PBEsol+DMFT run on rhombohedral NiCo4Ge2 (#166), -0.75% biaxial strain in the (0001) plane finished: Sommerfeld parameter γ = 34.636 mJ/(mol K²)